crystal  symmetry  method  result
C12H20N2O6  P-1  r²SCAN+rVV10  energy above the ground-state hull 111 meV atom⁻¹; cohesive energy 4.61 eV per atom; crystal density 1.49 g/cm^3
YZnCl5  #15  r²SCAN+rVV10  energy above the ground-state hull 38 meV atom⁻¹; cohesive energy 3.92 eV per atom; crystal density 2.97 g/cm^3
CaSb2S4  #5  r²SCAN+rVV10  energy above the ground-state hull 69 meV atom⁻¹; cohesive energy 3.74 eV per atom; crystal density 3.86 g/cm^3; formation enthalpy with spin-orbit coupling -0.862 eV per atom
FrBa2Zn2F9  #160  DFT (r2SCAN)  energy above the ground-state hull 30 meV atom⁻¹; crystal density 6.14 g/cm^3; formation enthalpy with spin-orbit coupling -3.312 eV per atom
KCdPuCl6  #163  r²SCAN+U  energy above the ground-state hull 28 meV atom⁻¹; crystal density 3.54 g/cm^3
CsNaB2Cl8  P-3  r²SCAN+rVV10  energy above the ground-state hull 2 meV atom⁻¹; cohesive energy 3.66 eV per atom; crystal density 2.61 g/cm^3
Sr3Sc4O9  #146  DFT (r2SCAN)  energy above the ground-state hull 39 meV atom⁻¹; cohesive energy 6.47 eV per atom; crystal density 4.45 g/cm^3
RaPdCl6  #166  r²SCAN+rVV10  energy above the ground-state hull 0.0 meV atom⁻¹; cohesive energy 3.25 eV per atom; crystal density 4.41 g/cm^3; formation enthalpy with spin-orbit coupling -1.498 eV per atom